VSn<sub>2</sub>Cl<sub>6</sub> (No. 14)
functional: r²SCAN+U+rVV10
V–Cl nearest-neighbor distance: 2.48 Å
Sn–Cl nearest-neighbor distance: 2.60 Å